crystal & symmetry & case & functional & theoretical bandgap energy [eV] \\
\hline
WCaNa$_2$F$_8$ & Pmmm, no. 47 & - & r2SCAN+U & 3.6 \\
AgPt$_4$(10$\bar{1}$1) & R$\bar{3}$m, no. 166 & 9.5 Å film & vdW-DF-C09 & 0.0 \\